crystal; symmetry; functional; remark; result
hafnon (HfSiO₄); -; PET-OMAD-S (machine-learned potential); -; unit cell volume (24 atoms) 257.2 Å³
TiTe₂; Fd3̄m; SevenNet-l3i5 (machine-learned potential); -; unit cell volume (Z = 16) 1351 Å³
InSbS₃; Cmc2₁; HSE06+D3(BJ); -; "unit cell volume 450.8 Å³; number of atoms in the cell 20"
Al₂PbB₂O₇; R32; DFT (r2SCAN); -; "unit cell volume (hexagonal axes) 509.7 Å³; number of formula units Z 3; volume per atom 14.16 Å³"
Cu₂Rh; P6̄2m; hybrid DFT (HSE06); doubtful; "unit cell volume (9 atoms) 117.3 Å³; volume per atom 13.03 Å³"
tetragonal SiS₂; I4̄2d; hybrid DFT (HSE06); -; "unit cell volume (Z = 4) 271.2 Å³; volume per atom 22.60 Å³"
WMo₃Nb₁₂; I4/mmm; DFT-PBEsol; -; "unit cell volume 538.8 Å³; number of formula units Z 2"
Sn₃Si₃P₈; Pm; PET-OMAD-S (machine-learned potential); -; "unit cell volume 319.6 Å³; number of formula units Z 1"
MoZr₂HfC₄; R3m; DFT-PBEsol; -; unit cell volume (hexagonal axes, Z = 3) 284.7 Å³
NbFePb₂O₆; P4/mmm; DFT (r2SCAN); -; "unit cell volume 128.4 Å³; number of formula units Z 1"
Ti2Co2Al; Immm; DFT-PBEsol; -; "unit cell volume 134.0 Å³; number of formula units Z 2"
NbTaAg₂O₆; R3̄; DFT-PBEsol; -; "unit cell volume (hexagonal axes, 30 atoms) 358.5 Å³; volume per atom 11.95 Å³"